DFT results

formula & space group & theory & total magnetic moment [μB/formula unit] \\
\hline
Ba4O3 & R-3m & r2SCAN & 0.00 \\